First-principles data

According to r2SCAN meta-GGA, CuMoF6 in P63/mmc, hexagonal has a volume of the unit cell of 227.8 Å³, a number of formula units Z of 2 and a volume per atom of 14.24 Å³.